First-principles data

When Ge on Mg's site in MgCdGe2As4 in I-4 is calculated with r²SCAN+rVV10 with HSE06 band edges, the unpaired electrons (charge +2) is 0.00, the unpaired electrons (charge +1) is 1 and the unpaired electrons (charge 0) is 0.00.